Formula; Symmetry; Functional; Incompressibility [GPa]
MgGeN2; I-42d; r2SCAN; 164